Calculations on C$_{18}$H$_9$Cl$_3$N$_6$O$_3$ [P-1] with r²SCAN+rVV10 yield an electrons per atom (filled shells, N 2p) of 3.5, a band centre from the valence band top (filled shells, N 2p) of -3.89 eV, an electrons per atom (filled shells, Cl 3p) of 5.1 and a band centre from the valence band top (filled shells, Cl 3p) of -3.18 eV.